bilayer Ca(OH)2; r²SCAN+rVV10 (remark: this method failed a lab check: normal stiffness); k$_{n}$ 118 GPa/nm